Calculated properties

| Crystal | Symmetry | Case | Theory | Remark | Result |
|---|---|---|---|---|---|
| MoIr2Co | Cmcm | neutral Co vacancy, 32-atom cell, from the pure elements | PET-OMat-S (machine-learned potential) | - | E_f 2.13 eV |
| ZrSn2Se4 | Pbam | - | r2SCAN + SOC | The undoped crystal's own electrons and holes change the coefficient by 10 μV/K or more up to 10¹⁸ per cm³ at 600 K and up to 10¹⁹ at 900 K, and the second set's often at heavier doping and lower temperature too. Those values hang on the gap, and on giving electrons and holes the same relaxation time. r2SCAN usually makes a gap too narrow. HSE06 gives these bands a gap of 0.99 eV | σ/τ at zero doping and T = 600 K 0.013 ×10¹⁸ per Ω m s; σ/τ at zero doping and T = 900 K 0.20 ×10¹⁸ per Ω m s |
| NdIr2Si2 | P4/nmm | - | r2SCAN | - | N(E_F) with SOC 0.45 per eV per atom |
| NbRuRhZn | F-43m | - | r2SCAN | - | 4d-projected local density of states at the Fermi level per eV per niobium atom 0.075; 4d-projected local density of states at the Fermi level per eV per ruthenium atom 0.15; 4d-projected local density of states at the Fermi level per eV per rhodium atom 0.13; 3d-projected local density of states at the Fermi level per eV per zinc atom 0.002 |
| ScFe6Ga6 | Immm | (011) surface, ending in 2 Fe over Ga and, on the other side, ending in Ga over Ga and Fe | r2SCAN | - | average surface energy 1.90 J/m²; tensile surface stress averaged over both faces and all in-plane directions 1.4 N/m |
| Ni5ZnAl4 | P4/mmm | - | r2SCAN | - | 3d-projected local density of states at the Fermi level per eV per nickel atom 0.51; 3d-projected local density of states at the Fermi level per eV per zinc atom 0.010; 3p-projected local density of states at the Fermi level per eV per aluminum atom 0.24 |
| K2Ge3Br8 | C2/m | - | r2SCAN+rVV10 | - | effective electron mass in the b direction 0.34 m_e; m_e* along c 0.57 m_e; effective electron mass along a* 1.9 m_e |
| elpasolite Cs2KFeF6 | - | - | r2SCAN+U | - | ∂E_g/∂p -13.7 meV/GPa; calculated dE_g/d ln V 0.55 eV; calculated a_V (lowest direct gap) -1.85 eV; log-log slope of magnetic moment versus volume 0.00; incompressibility K 40.0 GPa |
| Sc6SnGe2Te3 | C2/m | 119Sn Mössbauer resonance | r2SCAN | - | tin isomer shift referenced to SnO2 or CaSnO3 1.96 mm/s; Sn quadrupole splitting -0.31 mm/s; electric field gradient (EFG) V_zz at tin nuclei 3.42 ×10²¹ V/m²; Sn quadrupolar asymmetry parameter η_Q 0.77 |
| Rb2DyYTe4 | P2/m | - | r2SCAN+rVV10 | - | mean Bader effective charge Q_B of Rb 0.78 e; mean Bader effective charge Q_B of Dy 1.80 e; mean Bader effective charge Q_B of Y 1.89 e; mean Bader effective charge Q_B of Te -1.31 e |
| AgMgF3 | R-3c | hole transport | HSE06 + SOC | The holes are so heavy that they may hop rather than move in bands, which the calculation assumes | 300 K Seebeck coefficient when doped to 1e+18 carriers per cubic centimeter 867 μV/K; 300 K Seebeck coefficient when doped to 1e+19 carriers per cubic centimeter 669 μV/K; 300 K Seebeck coefficient when doped to 1e+20 carriers per cubic centimeter 470 μV/K; 300 K Seebeck coefficient when doped to 1e+21 carriers per cubic centimeter 273 μV/K |
| MgAu(SeO3)2 | C2/m | - | r2SCAN and HSE06 | - | ε(0) 6.9 |
| Ag2PdO2 | Immm | - | HSE06 | - | calculated VBM–CBM gap 0.99 eV |
| Mn3Ir4Al | Pmmm | - | r2SCAN + SOC | - | magnetic anisotropy constant K 5.28 MJ/m³; anisotropy energy E_ani 1.2 meV per magnetic atom |
| WNb2Mo4 | R3m | - | HSE06 | - | formation enthalpy 0.38 eV/atom |
| CsMg4SbAs2 | P4/mmm | - | LDA | - | compression modulus 33 GPa |
| KRhO2 | R-3m | - | r2SCAN | - | electric field gradient (EFG) V_zz at oxygen nuclei -5.45 ×10²¹ V/m²; O quadrupolar asymmetry parameter η_Q 0.00; absolute value of the nuclear quadrupole coupling constant of oxygen 3.37 MHz; max. NQR freq. (O) 1.01 MHz |
| TiWAs | P-62m | - | PBEsol+DMFT | - | largest persistent d-electron local moment in the paramagnet 0.056 μ_B; largest instantaneous d-shell magnetic moment 1.578 μ_B; quasiparticle mass enhancement 1.057 |
| Mo2SBr2 | Cmcm | - | r2SCAN+rVV10 | - | centre-to-centre layer separation in the crystal 8.70 Å; shortest interatomic distance between layers 3.69 Å |
| C4H8N2S2 | C2/c | P = 2 GPa | r2SCAN+D3(BJ) | - | effective mass of electrons 1.20 m_e |
| Rh2GaSn | P4/mmm | - | r2SCAN | - | real part of the dielectric constant at a wavelength of 633 nm 1.7; imaginary part of the dielectric function at 633 nm 19 |
| Sc2Hf3Fe2 | C2/m | - | r2SCAN | - | modulus of elasticity in shear 42.5 GPa; Young's modulus E 111 GPa; Poisson's ratio (μ) 0.31; volumetric mass density 9.07 g/cc; incompressibility K 94.7 GPa; universal elastic anisotropy (A_U) 0.25 |
| delafossite AgInO2 | R-3m | interstitial Ag | HSE06 | - | (+1/0) level relative to the valence band maximum 1.56 eV; (+1/0) level's depth below the conduction band minimum 0.06 eV |
| Si2STe2Se | Cm | - | HSE06+D3 | - | Γ-point frequency of the computational cell's topmost phonon branch 548.8 cm⁻¹; ΔH_mix relative to Si2SSe3 (Cm) and Si2STe3 (Cm) 6.813 meV per atom |
| LuZrTi2P2 | I4mm | - | r2SCAN | - | C33 263.9 GPa; C44 95.99 GPa; Voigt-Reuss-Hill Poisson ratio ν_VRH 0.236; longitudinal wave speed c_L in a polycrystal 6.050 km s⁻¹; polycrystalline transverse sound velocity 3.556 km s⁻¹; Debye temperature Θ_D from the average sound velocity 455.6 K |
| MnCoNi10 | C2/m | - | r2SCAN | - | minimum optical phonon frequency ω_min at the Γ point (imaginary modes negative) 143.4 cm⁻¹ |
| Zn3In2Se6 | R3 | Se monovacancy (V_{Se}), 3a position (0, 0, 0.3), optimal growth conditions for forming this defect | r2SCAN+rVV10 with HSE06 band edges | further charges may be stable | charge-state +2 formation energy (E_F at the VB maximum) 0.32 eV; charge-state 0 formation energy (E_F at the VB maximum) 2.36 eV |
| Rb2Hg(SeO3)2 | R-3m | - | r2SCAN | - | mean on-site interatomic force constant (IFC) for Rb 37 N/m; mean on-site interatomic force constant (IFC) for Hg 101 N/m; mean on-site interatomic force constant (IFC) for Se 559 N/m; mean on-site interatomic force constant (IFC) for O 198 N/m |
| Cu2BeSiSe4 | I-42m | Mg at the Cu position (Mg_{Cu}), in the growth limit that most favours this defect | r2SCAN with HSE06 band edges | - | charge-state +1 formation energy (E_F at the VB maximum) 0.35 eV; charge-state 0 formation energy (E_F at the VB maximum) 2.00 eV; charge-state -1 formation energy (E_F at the VB maximum) 3.67 eV |
| LaSc2O2N | P-3m1 | - | r2SCAN | - | electric field gradient (EFG) V_zz at nitrogen nuclei -0.49 ×10²¹ V/m²; N quadrupolar asymmetry parameter η_Q 0.00; absolute value of the nuclear quadrupole coupling constant of nitrogen 0.240 MHz; max. NQR freq. (N) 0.180 MHz |
| VCrB4 | Immm | - | r2SCAN | - | R(450 nm) 50 %; R(550 nm) 52 %; R(633 nm) 53 %; R(650 nm) 54 % |
| VRuIr2 | Ama2 | - | r2SCAN | - | absorption cross section per unit volume of a small sphere in water from 400 to 700 nm 5.1 μm²/μm³; absorption cross section per unit volume of a small sphere in water from 700 to 1350 nm 2.7 μm²/μm³ |